Calculated properties

wurtz-stannite Cu2MgSiSe4 by r2SCANh => total magnetic moment per formula unit 0.00 μB
hexagonal MoKrCl3 (P63/mmc) by r²SCAN => magnetic moment per formula unit 0.00 μB